Simulation summary

When trigonal TlVTeO₆ (space group P312) is calculated with r²SCAN + SOC, the valence-band spin-splitting energy is 0.00 meV and the magnitude of the conduction-band spin splitting is 0.00 meV.
When orthorhombic Li₃Ge₂Cl₇ (space group Cmc2₁) is calculated with r²SCAN + SOC, the valence-band spin-splitting energy is 0.00 meV, the spin-splitting coefficient αVB is 0.05 eV Å and the magnitude of the conduction-band spin splitting is 52 meV.
We ran r²SCAN + SOC on Pb4InSb3O13 (space group R3m) and found that its valence-band spin-splitting energy is 1 meV and its magnitude of the conduction-band spin splitting is 0.00 meV.
When C14H20O4 (space group P-1) is calculated with r²SCAN + SOC, the valence-band spin-splitting energy is 0.00 meV, the spin-splitting coefficient αVB is 0.00 eV Å, the magnitude of the conduction-band spin splitting is 0.00 meV and the conduction-band spin-splitting coefficient α is 0.00 eV Å.
We ran r²SCAN + SOC on C12H14CdI2N2 (space group C2/c) and found that its valence-band spin-splitting energy is 0.00 meV, its spin-splitting coefficient αVB is 0.00 eV Å, its magnitude of the conduction-band spin splitting is 0.00 meV and its conduction-band spin-splitting coefficient α is 0.00 eV Å.
We ran r²SCAN + SOC on InGaF4 (space group C2/m) and found that its valence-band spin-splitting energy is 0.00 meV, its spin-splitting coefficient αVB is 0.00 eV Å, its magnitude of the conduction-band spin splitting is 0.00 meV and its conduction-band spin-splitting coefficient α is 0.00 eV Å.
When trigonal InRhTeO₆ (space group P-31c) is calculated with r²SCAN + SOC, the valence-band spin-splitting energy is 0.00 meV, the spin-splitting coefficient αVB is 0.00 eV Å, the magnitude of the conduction-band spin splitting is 0.00 meV and the conduction-band spin-splitting coefficient α is 0.00 eV Å.
We ran r²SCAN + SOC on Cs4PbO4 (space group P21/c) and found that its valence-band spin-splitting energy is 0.00 meV, its spin-splitting coefficient αVB is 0.00 eV Å, its magnitude of the conduction-band spin splitting is 0.00 meV and its conduction-band spin-splitting coefficient α is 0.00 eV Å.
We ran r²SCAN + SOC on monoclinic Sr₃Ga₂S₆ (space group C2/c) and found that its valence-band spin-splitting energy is 0.00 meV, its spin-splitting coefficient αVB is 0.00 eV Å, its magnitude of the conduction-band spin splitting is 0.00 meV and its conduction-band spin-splitting coefficient α is 0.00 eV Å.
We ran r²SCAN + SOC on orthorhombic AcMg₂NbN₄ (space group Pmn2₁) and found that its valence-band spin-splitting energy is 17 meV, its spin-splitting coefficient αVB is 0.34 eV Å, its magnitude of the conduction-band spin splitting is 3 meV and its conduction-band spin-splitting coefficient α is 0.18 eV Å.
When monoclinic Li₂TeS₃ (space group P2₁/c) is calculated with r²SCAN + SOC, the valence-band spin-splitting energy is 0.00 meV, the spin-splitting coefficient αVB is 0.00 eV Å, the magnitude of the conduction-band spin splitting is 0.00 meV and the conduction-band spin-splitting coefficient α is 0.00 eV Å.
When monoclinic YCuS₂ (space group P2/m) is calculated with r²SCAN + SOC, the valence-band spin-splitting energy is 0.00 meV, the spin-splitting coefficient αVB is 0.00 eV Å, the magnitude of the conduction-band spin splitting is 0.00 meV and the conduction-band spin-splitting coefficient α is 0.00 eV Å.
We ran r²SCAN + SOC on monoclinic KCuPdS₅ (space group P2₁/m) and found that its valence-band spin-splitting energy is 0.00 meV, its spin-splitting coefficient αVB is 0.00 eV Å, its magnitude of the conduction-band spin splitting is 0.00 meV and its conduction-band spin-splitting coefficient α is 0.00 eV Å.
We ran r²SCAN + SOC on orthorhombic RbInH₂ (space group Cmcm) and found that its valence-band spin-splitting energy is 0.00 meV, its spin-splitting coefficient αVB is 0.00 eV Å, its magnitude of the conduction-band spin splitting is 0.00 meV and its conduction-band spin-splitting coefficient α is 0.00 eV Å.
We ran r²SCAN + SOC on RbTlBeCl4 (space group P21/m) and found that its valence-band spin-splitting energy is 0.00 meV, its spin-splitting coefficient αVB is 0.00 eV Å, its magnitude of the conduction-band spin splitting is 0.00 meV and its conduction-band spin-splitting coefficient α is 0.00 eV Å.
When RbLiZnTe2 (space group I-4m2) is calculated with r²SCAN + SOC, the valence-band spin-splitting energy is 0.00 meV, the spin-splitting coefficient αVB is 0.06 eV Å, the magnitude of the conduction-band spin splitting is 0.00 meV and the conduction-band spin-splitting coefficient α is 0.21 eV Å.